According to PBEsol, matlockite-type BaClF in P4/nmm has a low-frequency dielectric constant of 9.0.

At the r2SCAN level, La5O12Y3 in I212121 shows a low-frequency dielectric constant of 15.9.

According to LDA, YSbO3 in R3m (at 1.5 GPa) has a low-frequency dielectric constant of 8.9.

At the r2SCAN level, Al2CaMg2N4 in Cm shows a low-frequency dielectric constant of 15.0.

According to r2SCAN, K2CdP2O7 in C2/c has a low-frequency dielectric constant of 7.9.

At the r2SCAN level, CsHoK2O8P2 in P-3m1 shows a low-frequency dielectric constant of 8.4.

At the PBEsol level, GeHgLi2S2Se2 in C2 (remark: doubtful) shows a low-frequency dielectric constant of 11.3.

According to r2SCAN, Al2F16Sr5 in Ccce (remark: has imaginary modes) has a low-frequency dielectric constant of 7.8.